First-principles data

## Mn3Fe (I4/mmm)
r2SCAN meta-GGA results
total magnetic moment per formula unit: 5.49 μB

## La3Sb2Te (Immm, no. 71)
DFT (PBEsol) results
total spin moment: 0.00 μB per formula unit

## Sn3Sr (P6_3/mmc, no. 194)
r2SCAN meta-GGA results
net magnetic moment: 0.00 μB/formula unit

## GaIr2Ta2Sb (I-42d, no. 122)
r2SCAN+rVV10 results
magnetic moment: 0.00 μB per formula unit